{"compound": "C4H8ErNO8", "space_group": "P21", "method": "r2SCAN+rVV10", "distance between the nearest nitrogen and hydrogen atoms [Å]": 1.02, "distance between the nearest hydrogen and carbon atoms [Å]": 1.10, "distance between the nearest carbon and oxygen atoms [Å]": 1.25, "distance between the nearest erbium and oxygen atoms [Å]": 2.28}